First-principles data

* Bi2AcO4Br (space group P4/mmm): r2SCAN+rVV10 unit cell volume 151.0 Å³, number of formula units Z 1, volume per atom 18.87 Å³
* Au2Ag6Pd3 (space group P-1): DFT-r2SCAN unit cell volume (Z = 1) 182.5 Å³
* AlB2N2P (space group P3m1): BEEF-vdW unit cell volume 115.4 Å³, number of atoms in the cell 12
* rhombohedral lanthanum oxyfluoride (space group R-3m): DFT-r2SCAN unit cell volume (hexagonal axes, Z = 6) 286.6 Å³
* CsKS (space group P42/mmc): DFT-r2SCAN unit cell volume (6 atoms) 242.7 Å³
* La6As3TeS2 (space group C2/m): r2SCAN+rVV10 unit cell volume (24 atoms) 690.5 Å³
* NiMgI4 (space group P2/m): r2SCAN+U+rVV10 unit cell volume (6 atoms) 192.6 Å³, volume per atom 32.10 Å³
* Al2Cr5Mo (space group P-4m2): TM unit cell volume (Z = 1) 98.94 Å³